Computed values

cesium lithium phosphide (CsLi2P) (space group R-3m) / DFT-HSE06 / calculated direct band gap: 1.32 eV / calculated SOC-corrected band gap: 1.30 eV
Cs2SrCeO4 (space group P2/m) / DFT-HSE06 / calculated direct band gap: 3.99 eV / calculated SOC-corrected band gap: 3.85 eV